First-principles data

crystal; symmetry; theory; result
K2ZnPo2; No. 72; r2SCAN+rVV10 shifted to the HSE06 gap; "computed absorption onset relative to the band gap 0.05 eV; direct-transition absorption onset at α = 10 × 10⁴ cm⁻¹ 2.77 eV; linear absorption coefficient (direct transitions, 589 nm) 1.2 per μm; theoretical maximum power conversion efficiency of a 0.5 μm thick solar cell from direct absorption 20.2 %"
BiIn2Se4; I4/m; r2SCAN+rVV10 shifted to the HSE06 gap; "computed absorption onset relative to the band gap 0.21 eV; direct-transition absorption onset at α = 10 × 10⁴ cm⁻¹ 2.69 eV; linear absorption coefficient (direct transitions, 589 nm) 2.2 per μm; theoretical maximum power conversion efficiency of a 0.5 μm thick solar cell from direct absorption 22.7 %"
C12H13N3; P-1; r2SCAN+rVV10 shifted to the HSE06 gap; "computed absorption onset relative to the band gap 0.27 eV; direct-transition absorption onset at α = 10 × 10⁴ cm⁻¹ 3.51 eV; linear absorption coefficient (direct transitions, 589 nm) 0.00 per μm; theoretical maximum power conversion efficiency of a 0.5 μm thick solar cell from direct absorption 1.5 %"
CsCuHgF6; Imma; r2SCAN shifted to the HSE06 gap; "computed absorption onset relative to the band gap 0.33 eV; direct-transition absorption onset at α = 10 × 10⁴ cm⁻¹ 3.41 eV; linear absorption coefficient (direct transitions, 589 nm) 0.00 per μm; theoretical maximum power conversion efficiency of a 0.5 μm thick solar cell from direct absorption 4.5 %"
LaBi2IO8; No. 65; r2SCAN shifted to the HSE06 gap; "computed absorption onset relative to the band gap 0.52 eV; direct-transition absorption onset at α = 10 × 10⁴ cm⁻¹ 3.55 eV; linear absorption coefficient (direct transitions, 589 nm) 0.00 per μm; theoretical maximum power conversion efficiency of a 0.5 μm thick solar cell from direct absorption 8.2 %"
beta-CsBiS2; -; r2SCAN+rVV10 shifted to the HSE06 gap; "computed absorption onset relative to the band gap 0.28 eV; direct-transition absorption onset at α = 10 × 10⁴ cm⁻¹ 3.04 eV; linear absorption coefficient (direct transitions, 589 nm) 0.00 per μm; theoretical maximum power conversion efficiency of a 0.5 μm thick solar cell from direct absorption 9.2 %"
Fr4HgSb2; No. 166; r2SCAN+rVV10 shifted to the HSE06 gap; "computed absorption onset relative to the band gap 0.85 eV; direct-transition absorption onset at α = 10 × 10⁴ cm⁻¹ 2.20 eV; theoretical maximum power conversion efficiency of a 0.5 μm thick solar cell from direct absorption 12.9 %"
CuFe2(PO4)3; No. 167; r2SCAN+U shifted to the HSE06 gap; "computed absorption onset relative to the band gap 0.00 eV; direct-transition absorption onset at α = 10 × 10⁴ cm⁻¹ 1.15 eV; linear absorption coefficient (direct transitions, 589 nm) 18 per μm; theoretical maximum power conversion efficiency of a 0.5 μm thick solar cell from direct absorption 32.5 %"
K3Y2US6; C2/m; r2SCAN+rVV10 shifted to the HSE06 gap; "computed absorption onset relative to the band gap 0.05 eV; linear absorption coefficient (direct transitions, 589 nm) 2.5 per μm; theoretical maximum power conversion efficiency of a 0.5 μm thick solar cell from direct absorption 28.1 %"
Bi2N2Se3; No. 2; r2SCAN+rVV10 shifted to the HSE06 gap; "computed absorption onset relative to the band gap 0.31 eV; direct-transition absorption onset at α = 10 × 10⁴ cm⁻¹ 1.98 eV; theoretical maximum power conversion efficiency of a 0.5 μm thick solar cell from direct absorption 23.2 %"
Rb2IrTe3O12; No. 12; r2SCAN shifted to the HSE06 gap; "computed absorption onset relative to the band gap 0.25 eV; direct-transition absorption onset at α = 10 × 10⁴ cm⁻¹ 1.79 eV; linear absorption coefficient (direct transitions, 589 nm) 2.6 per μm; theoretical maximum power conversion efficiency of a 0.5 μm thick solar cell from direct absorption 22.4 %"
Li2BaGeTeS3; No. 8; r2SCAN+rVV10 shifted to the HSE06 gap; "computed absorption onset relative to the band gap 0.98 eV; direct-transition absorption onset at α = 10 × 10⁴ cm⁻¹ 3.84 eV; linear absorption coefficient (direct transitions, 589 nm) 0.00 per μm; theoretical maximum power conversion efficiency of a 0.5 μm thick solar cell from direct absorption 3.1 %"
MnP4O12; No. 4; r2SCAN+U shifted to the HSE06 gap; "computed absorption onset relative to the band gap 0.44 eV; direct-transition absorption onset at α = 10 × 10⁴ cm⁻¹ 3.41 eV; linear absorption coefficient (direct transitions, 589 nm) 0.00 per μm; theoretical maximum power conversion efficiency of a 0.5 μm thick solar cell from direct absorption 4.5 %"
SrSn2Te3; No. 26; r2SCAN+rVV10 shifted to the HSE06 gap; "computed absorption onset relative to the band gap 0.35 eV; direct-transition absorption onset at α = 10 × 10⁴ cm⁻¹ 1.54 eV; linear absorption coefficient (direct transitions, 589 nm) 27 per μm; theoretical maximum power conversion efficiency of a 0.5 μm thick solar cell from direct absorption 23.2 %"
CsNpWO6; Imma; r2SCAN shifted to the HSE06 gap; "computed absorption onset relative to the band gap 0.15 eV; direct-transition absorption onset at α = 10 × 10⁴ cm⁻¹ 2.56 eV; linear absorption coefficient (direct transitions, 589 nm) 0.00 per μm; theoretical maximum power conversion efficiency of a 0.5 μm thick solar cell from direct absorption 15.4 %"
Tl2Rh2SnO6; C2/m; r2SCAN shifted to the HSE06 gap; "computed absorption onset relative to the band gap 0.24 eV; direct-transition absorption onset at α = 10 × 10⁴ cm⁻¹ 2.66 eV; linear absorption coefficient (direct transitions, 589 nm) 0.36 per μm; theoretical maximum power conversion efficiency of a 0.5 μm thick solar cell from direct absorption 16.6 %"
Cs3Mn4P12O36; Cm; r2SCAN+U shifted to the HSE06 gap; "computed absorption onset relative to the band gap 0.01 eV; direct-transition absorption onset at α = 10 × 10⁴ cm⁻¹ 2.25 eV; linear absorption coefficient (direct transitions, 589 nm) 0.00 per μm; theoretical maximum power conversion efficiency of a 0.5 μm thick solar cell from direct absorption 4.9 %"
RbBa2RuO5; Immm; r2SCAN shifted to the HSE06 gap; "computed absorption onset relative to the band gap 0.13 eV; direct-transition absorption onset at α = 10 × 10⁴ cm⁻¹ 2.81 eV; linear absorption coefficient (direct transitions, 589 nm) 0.00 per μm; theoretical maximum power conversion efficiency of a 0.5 μm thick solar cell from direct absorption 7.4 %"
Ba4AsSe2I; No. 10; r2SCAN+rVV10 shifted to the HSE06 gap; "computed absorption onset relative to the band gap 0.27 eV; direct-transition absorption onset at α = 10 × 10⁴ cm⁻¹ 2.43 eV; linear absorption coefficient (direct transitions, 589 nm) 8.0 per μm; theoretical maximum power conversion efficiency of a 0.5 μm thick solar cell from direct absorption 25.2 %"
CsSeF6; No. 166; r2SCAN shifted to the HSE06 gap; "computed absorption onset relative to the band gap 0.06 eV; direct-transition absorption onset at α = 10 × 10⁴ cm⁻¹ 1.93 eV; linear absorption coefficient (direct transitions, 589 nm) 0.20 per μm; theoretical maximum power conversion efficiency of a 0.5 μm thick solar cell from direct absorption 7.0 %"
Cr2PaTiO8; I-4m2; r2SCAN+U shifted to the HSE06 gap; "computed absorption onset relative to the band gap 0.34 eV; direct-transition absorption onset at α = 10 × 10⁴ cm⁻¹ 2.76 eV; linear absorption coefficient (direct transitions, 589 nm) 0.00 per μm; theoretical maximum power conversion efficiency of a 0.5 μm thick solar cell from direct absorption 9.5 %"
YbYS3; Cmcm; r2SCAN shifted to the HSE06 gap; "computed absorption onset relative to the band gap 0.09 eV; direct-transition absorption onset at α = 10 × 10⁴ cm⁻¹ 1.83 eV; linear absorption coefficient (direct transitions, 589 nm) 59 per μm; theoretical maximum power conversion efficiency of a 0.5 μm thick solar cell from direct absorption 26.9 %"
Rb2RhF8; No. 12; r2SCAN shifted to the HSE06 gap; "computed absorption onset relative to the band gap 0.23 eV; direct-transition absorption onset at α = 10 × 10⁴ cm⁻¹ 4.35 eV; linear absorption coefficient (direct transitions, 589 nm) 0.00 per μm"
Ca2PtN2; No. 139; r2SCAN shifted to the HSE06 gap; "computed absorption onset relative to the band gap 0.35 eV; direct-transition absorption onset at α = 10 × 10⁴ cm⁻¹ 1.99 eV; theoretical maximum power conversion efficiency of a 0.5 μm thick solar cell from direct absorption 20.5 %"